Calculated properties

Q: What does r²SCAN give for GaAl5 (space group Cmmm)?
A: The E_hull is 32 meV per atom, the cohesion energy is 3.43 eV per atom, the D(EF) is 0.37 per eV per atom, the bare linear specific-heat coefficient γb is 5.16 mJ/(mol K²) and the crystallographic density Dx is 3.53 g/cm^3.

Task: estimate the r²SCAN result for Ti5Si4 (space group P41212).
Answer: isochoric heat capacity CV at T = 50 K 17.1 J/(mol K), isochoric heat capacity CV at T = 100 K 78.3 J/(mol K), isochoric heat capacity CV at T = 200 K 160.2 J/(mol K), isochoric heat capacity CV at T = 298 K 190.8 J/(mol K), isochoric heat capacity CV at T = 600 K 215.1 J/(mol K) and isochoric heat capacity CV at T = 1000 K 221.4 J/(mol K)

Task: estimate the PBEsol+DMFT result for CaCo2GeP (space group I4mm).
Answer: electronic specific-heat coefficient γ 12.050 mJ/(mol K²)

Task: estimate the r2SCAN, quasi-harmonic to first order, at constant pressure, with the electrons' part, if any result for Th2S3-type titanium(III) oxide (Ti2O3) (space group Pnma).
Answer: r2SCAN-calculated heat capacity Cp at 300 K 91.0 J/(mol K)
In experiments on Ti2O3 (R-3c), the heat capacity is 23.27 cal/(mol K) (298 K).

Q: What does r²SCAN give for Au2GaSn (space group Pmmn)?
A: The E_hull is 23 meV per atom, the cohesion energy is 3.39 eV per atom, the D(EF) is 0.29 per eV per atom, the bare linear specific-heat coefficient γb is 2.76 mJ/(mol K²), the crystallographic density Dx is 11.64 g/cm^3 and the E_form (SOC) is -0.164 eV per atom.

Q: What does r2SCAN+rVV10 give for Cs2RbPa3S8 (space group P1)?
A: The E_hull is 107 meV per atom, the cohesion energy is 5.14 eV per atom, the D(EF) is 0.32 per eV per atom, the bare linear specific-heat coefficient γb is 10.6 mJ/(mol K²), the crystallographic density Dx is 4.49 g/cm^3 and the E_form (SOC) is -1.750 eV per atom.

Q: What does r²SCAN give for zirconium diphosphide (ZrP2) (space group Pnma)?
A: The E_hull is 0.0 meV per atom, the cohesion energy is 5.24 eV per atom, the D(EF) is 0.13 per eV per atom, the bare linear specific-heat coefficient γb is 0.90 mJ/(mol K²) and the crystallographic density Dx is 5.03 g/cm^3.
Measurements on it find a density of 5.098 g/cm³ (X-ray).

Q: What does r²SCAN give for YAcCo4B4 (space group P4/mmm)?
A: The E_hull is 3 meV per atom, the cohesion energy is 5.57 eV per atom, the D(EF) is 0.38 per eV per atom, the bare linear specific-heat coefficient γb is 9.0 mJ/(mol K²), the crystallographic density Dx is 7.68 g/cm^3 and the E_form (SOC) is -0.437 eV per atom.

Task: estimate the r2SCAN+rVV10 result for BaAg2GeSe2S2 (space group C2).
Answer: S_vib(50 K) 63.2 J/(mol K), S_vib(100 K) 141.6 J/(mol K), S_vib(200 K) 252.8 J/(mol K), S_vib(298 K) 325.6 J/(mol K), S_vib(600 K) 460.8 J/(mol K) and S_vib(1000 K) 561.6 J/(mol K)

Task: estimate the a learned potential, harmonic, at constant volume, without any electrons' part, on a structure that the potential relaxed and DFT didn't result for CuNiMnO4 (space group P4322).
Answer: lattice specific heat Cv at 298 K (harmonic phonons, ML potential) 132.3 J/(mol K)

Task: estimate the r2SCAN+rVV10 result for rubidium tetraphenylborate (C24H20BRb) (space group I-42m).
Answer: isochoric heat capacity CV at T = 50 K 92 J/(mol K), isochoric heat capacity CV at T = 100 K 161 J/(mol K), isochoric heat capacity CV at T = 200 K 267 J/(mol K), isochoric heat capacity CV at T = 298 K 386 J/(mol K), isochoric heat capacity CV at T = 600 K 690 J/(mol K) and isochoric heat capacity CV at T = 1000 K 883 J/(mol K)

Q: What does r²SCAN give for SrLaGa2 (space group P21/m)?
A: The E_hull is 20 meV per atom, the cohesion energy is 3.45 eV per atom, the D(EF) is 0.48 per eV per atom, the bare linear specific-heat coefficient γb is 4.56 mJ/(mol K²) and the crystallographic density Dx is 5.13 g/cm^3.

Task: estimate the r²SCAN result for Mn2FeNi9 (space group P4/mmm).
Answer: E_hull 0.0 meV per atom, cohesion energy 4.60 eV per atom, D(EF) 0.41 per eV per atom, bare linear specific-heat coefficient γb 11.8 mJ/(mol K²) and crystallographic density Dx 8.69 g/cm^3

Q: What does r2SCAN, harmonic give for La2Ru (space group Pnma)?
A: The ω_upper/ω_lower of the lowest phonon gap (r2SCAN, 1 if none) is 1, the zero-point energy EZP from r2SCAN phonons is 16.8 meV per atom and the harmonic vibrational entropy at 298 K from r2SCAN is 144.3 J/(mol K).

Q: What does r2SCAN+rVV10 give for Y6BiSb2Se3 (space group C2/m)?
A: The E_hull is 13 meV per atom, the cohesion energy is 5.20 eV per atom, the D(EF) is 0.39 per eV per atom, the bare linear specific-heat coefficient γb is 10.9 mJ/(mol K²), the crystallographic density Dx is 6.32 g/cm^3 and the E_form (SOC) is -1.670 eV per atom.

Task: estimate the PBEsol+DMFT result for Pd2CuZn (space group P-1).
Answer: electronic specific-heat coefficient γ 2.988 mJ/(mol K²)